DFT results

With HSE06, we obtain for F6 Ni1 Pt1 (space group R-3) (temperature: 300) a share of the heat-carrying phonons' scattering that is by four-phonon collisions at 300 K by the Boltzmann equation in HSE06 of 8.0 % and a free path beyond which half of the heat is carried at 300 K by the Boltzmann equation in HSE06 of 36.4 nm.
With r²SCAN+rVV10, we obtain for Cu1 Sb2 Sn1 (space group I-42d) an interband ε2 (0.5 eV) of 12, an interband ε2 (0.75 eV) of 11, an interband ε2 (1 eV) of 21, an interband ε2 (1.25 eV) of 9.8, an interband ε2 (1.5 eV) of 9.3 and an interband ε2 (2 eV) of 7.7.